DFT results

r²SCAN run on MgZnS₂ in #33 finished: me*[001] = 0.24 m0, electron mass parallel to the b-axis = 0.26 m0, electron effective mass me* along the a direction = 0.27 m0
HSE06+SOC run on Zn₄TeSe₃ in #215, negative charge carriers (e⁻) finished: peak thermoelectric power factor per relaxation time at 300 K = 1.5 ×10¹⁰ W/(m K² s), peak thermoelectric power factor per relaxation time at 600 K = 4.1 ×10¹⁰ W/(m K² s), peak thermoelectric power factor per relaxation time at 900 K = 7.3 ×10¹⁰ W/(m K² s)